Calculated properties

rigid-ion Morse (force field) gives ordered ZrSn0.5Si0.5O4 (I-4m2, tetragonal) a conventional cell volume (24 atoms) of 292.4 Å³ and a volume per atom of 12.18 Å³. r²SCAN predicts that Na2PtO2 (sodium platinum oxide) (Immm, orthorhombic) has a conventional cell volume of 135.2 Å³ and a number of atoms in the cell of 10. r2SCAN+rVV10 gives Li2PtI6 (lithium platinum iodide) (R-3, rhombohedral) a conventional cell volume (hexagonal axes, 27 atoms) of 856.2 Å³. HSE gives ZnPb3O4 (zinc lead oxide) (Amm2, orthorhombic) (remark: doubtful: two programs disagree under PBEsol) a conventional cell volume (16 atoms) of 313.7 Å³. GGA-PBEsol gives Cu2ZnZrSe4 (I-4) a conventional cell volume (Z = 2) of 359.7 Å³. rVV10 gives C10H7Sb3 (P-1, triclinic) a conventional cell volume of 597.8 Å³ and a number of atoms in the cell of 40. r²SCAN gives Ag3Bi5Br12 (R3) a conventional cell volume (hexagonal axes, 60 atoms) of 2163 Å³ and a volume per atom of 36.05 Å³. GGA-PBEsol predicts that zeta-Fe2N-type ditungsten carbide has a conventional cell volume of 148.0 Å³ and a number of formula units Z of 4. WC predicts that MgHf3C (magnesium hafnium carbide) (Pm-3m, cubic) has a conventional cell volume (5 atoms) of 91.22 Å³. r²SCAN predicts that Sr2Cu3O4Cl2 (I4/mmm, tetragonal) has a conventional cell volume (22 atoms) of 378.0 Å³ and a volume per atom of 17.18 Å³. r²SCAN gives Li2MnBr4 (lithium manganese bromide) (Cmmm, orthorhombic) a conventional cell volume (14 atoms) of 333.2 Å³ and a volume per atom of 23.80 Å³. r2SCAN+rVV10 predicts that BaMn2Ge2 (barium manganese germanide) (I4/mmm, tetragonal) has a conventional cell volume (Z = 2) of 215.7 Å³.